Computed values

formula, space group, case, theory, remark, result
KNa2P, Pmmn, -, WC, -, wavenumber of the lowest-lying optical phonon at the Brillouin zone centre (negative if imaginary) 55.88 1/cm
Sc2CoGa, P4/mmm, -, DFT-PBEsol, -, wavenumber of the lowest-lying optical phonon at the Brillouin zone centre (negative if imaginary) 131.2 1/cm
SnGe5Se5Te, P3m1, -, PET-OMAD-S (machine-learned potential), -, wavenumber of the lowest-lying optical phonon at the Brillouin zone centre (negative if imaginary) 33.49 1/cm
TlIrTe2, P-3m1, using the KIrTe2 cell parameters, HISS, -, wavenumber of the lowest-lying optical phonon at the Brillouin zone centre (negative if imaginary) 31.96 1/cm
K2TeI6, Fm-3m, -, AM05, -, wavenumber of the lowest-lying optical phonon at the Brillouin zone centre (negative if imaginary) -28.61 1/cm
KTaAs2, I-42d, "biaxial ε_∥ = -0.8%, (001) plane", PET-OMat-S (machine-learned potential), -, wavenumber of the lowest-lying optical phonon at the Brillouin zone centre (negative if imaginary) 27.90 1/cm
Al5As3Sb2, Imm2, "biaxial ε_∥ = +3%, (001) plane", DFT-r2SCAN, -, wavenumber of the lowest-lying optical phonon at the Brillouin zone centre (negative if imaginary) 67.27 1/cm; direction-averaged lattice contribution to the thermal conductivity at room temperature 33.06 W/m·K; lattice thermal conductivity (κ_xx + κ_yy + κ_zz)/3 at room temperature with one isotope per element 33.78 W/m·K
Ag2FeSe2O6, R-3m, -, DFT-PBEsol, not the ground state, wavenumber of the lowest-lying optical phonon at the Brillouin zone centre (negative if imaginary) -82.96 1/cm